Simulation summary

HSE06 hybrid DFT run on FeMn2KO6 (#12), temperature: 300 (remark: without scattering by spins) finished: phonon thermal conductivity in the direction of highest conductivity at 300 K from HSE06 Boltzmann transport calculations = 14.06 W/m-K, average isotopically pure lattice thermal conductivity at 300 K (BTE, HSE06) = 9.89 W/m-K, κ_lat (a axis, 300 K, HSE06 BTE) = 14.06 W/m-K, phononic thermal conductivity κ_ph parallel to the crystallographic b axis at 300 K from the BTE at the HSE06 level = 13.84 W/m-K, lattice thermal cond. κ_latt ∥ c (T = 300 K, HSE06, Boltzmann eq.) = 2.45 W/m-K
r2SCAN meta-GGA run on SrPd2Si2 (I4/mmm), (112) surface finished: workfunction = 3.67 eV
HSE06 hybrid DFT run on TcK2I6 (#14) finished: computed smallest direct band-gap energy E_g,dir = 2.03 eV
r2SCAN+rVV10 run on WMo2Se4S2 (P3m1) finished: crystal density = 6.85 g cm⁻³
HSE06+BSE run on Bi2BaB2O7 (#155) finished: electron–hole binding energy of the lowest direct excitonic state = 0.611 eV, energy of the first bright exciton = 3.278 eV, refractive index at 589 nm including excitonic effects = 2.177
r2SCAN+U run on Mn2SrF6 (#162) finished: elongation of the Wulff shape = 1, flatness of the equilibrium crystal habit = 1.12, Wulff-shape surface energy Σγ_hkl A_hkl/ΣA_hkl = 0.50 J/m2, formation energy E_f of 5 nm NPs = -3.287 eV atom⁻¹, sphericity of the Wulff shape = 0.917
r2SCAN+U+rVV10 run on Mo2TlO2Cl7 (#59) finished: dE_g/dP = -77.2 meV/GPa, computed volume deformation potential of the band gap a_V = 1.22 eV, computed direct-gap volume deformation potential a_V = 1.25 eV, d ln M/d ln V = 0.07, bulk modulus −V(∂P/∂V) = 15.7 GPa
r2SCAN meta-GGA run on Au7ZnIn2Sb2 (I4/mmm), 121Sb Mössbauer spectrum finished: antimony isomer shift referenced to InSb = -2.45 mm/s, antimony nuclear quadrupole coupling e²Qq = 0.98 mm/s